antiperovskite HNa3Te by DFT (r2SCAN) → unit-cell volume (Z = 1) 105.2 Å³
K2LiAlP2 (Ibam) by HSEsol → unit-cell volume (Z = 4) 538.3 Å³